DFT results

intermetallic YCu6Ga6 (space group #71) | r2SCAN meta-GGA | spectral width of the indefinite-permittivity range: 0.00 eV | mean interband ε″ (800–2500 nm): 37